Formula  Symmetry  Theory  Tuned short-range Fock exchange fraction α [%]  Quadratic spread of the Wannier function used to tune the functional [Å²]
cubic BAs  F-43m  an optimally tuned hybrid (PBE-based)  24.1  2.79
LaBiAl2O6  Cmc21  an optimally tuned hybrid (PBE-based)  27.5  1.44